DFT results

crystal & symmetry & system & method & remark & result \\
\hline
BaOs2P2 & I4/mmm & - & DFT-r2SCAN & - & volume 20.2 Å³/atom \\
Li$_3$Au$_2$I$_5$ & C222$_1$, No. 20 & gap: HSE06, wavelength: 589, thickness: 500 & r²SCAN+rVV10 with independent particles and HSE06's gap, where absorption reaches 1 per μm & by direct transitions alone, 0.40 eV above the indirect gap & photon energy at which absorption reaches 1 per μm 3.66 eV \\